Computed values

YSc2Al2N5 (C2/m, No. 12)
functional: LDA
remark: doubtful
electron effective mass m*: 0.37 m_0